Simulation summary

C6H8BKN4 (Cmc21), conduction electrons by HSE06+SOC → Seebeck coefficient at 600 K (doping 1e+18 per cm³) -666 μV/K, Seebeck coefficient at 600 K (doping 1e+19 per cm³) -468 μV/K, Seebeck coefficient at 600 K (doping 1e+20 per cm³) -272 μV/K, Seebeck coefficient at 600 K (doping 1e+21 per cm³) -96 μV/K
AuBaTeF (P4/nmm), conduction electrons by r2SCAN+SOC (remark: The undoped crystal's own electrons and holes change the coefficient by 10 μV/K or more up to 10¹⁸ per cm³ at 900 K, and the second set's often at heavier doping and lower temperature too. Those values hang on the gap, and on giving electrons and holes the same relaxation time. r2SCAN usually makes a gap too narrow. HSE06 gives these bands a gap of 1.33 eV) → Seebeck coefficient at 600 K (doping 1e+18 per cm³) -523 μV/K, Seebeck coefficient at 600 K (doping 1e+19 per cm³) -327 μV/K, Seebeck coefficient at 600 K (doping 1e+20 per cm³) -142 μV/K, Seebeck coefficient at 600 K (doping 1e+21 per cm³) -42 μV/K
trigonal BaSi2 (P-3m1), holes by r2SCAN+SOC (remark: The undoped crystal's own electrons and holes change the coefficient by 10 μV/K or more up to 10²¹ per cm³ at 300 K, up to 10²¹ at 600 K and up to 10²¹ at 900 K, and the second set's often at heavier doping and lower temperature too. Those values, of which some even have their sign reversed, hang on the overlap, and on giving electrons and holes the same relaxation time. r2SCAN can close a real gap. HSE06 gives these bands no gap) → Seebeck coefficient at 600 K (doping 1e+18 per cm³) -3 μV/K, Seebeck coefficient at 600 K (doping 1e+19 per cm³) -3 μV/K, Seebeck coefficient at 600 K (doping 1e+20 per cm³) -3 μV/K, Seebeck coefficient at 600 K (doping 1e+21 per cm³) -1 μV/K
MgCdTe2 (R3m), holes by HSE06+SOC → Seebeck coefficient at 600 K (doping 1e+18 per cm³) 574 μV/K, Seebeck coefficient at 600 K (doping 1e+19 per cm³) 379 μV/K, Seebeck coefficient at 600 K (doping 1e+20 per cm³) 201 μV/K, Seebeck coefficient at 600 K (doping 1e+21 per cm³) 65 μV/K
Sr5OS4 (I4), holes by HSE06+SOC → Seebeck coefficient at 600 K (doping 1e+18 per cm³) 675 μV/K, Seebeck coefficient at 600 K (doping 1e+19 per cm³) 478 μV/K, Seebeck coefficient at 600 K (doping 1e+20 per cm³) 288 μV/K, Seebeck coefficient at 600 K (doping 1e+21 per cm³) 134 μV/K
Ag2HgGeTe3S (Cm), holes by HSE06+SOC → Seebeck coefficient at 600 K (doping 1e+18 per cm³) 512 μV/K, Seebeck coefficient at 600 K (doping 1e+19 per cm³) 326 μV/K, Seebeck coefficient at 600 K (doping 1e+20 per cm³) 181 μV/K, Seebeck coefficient at 600 K (doping 1e+21 per cm³) 86 μV/K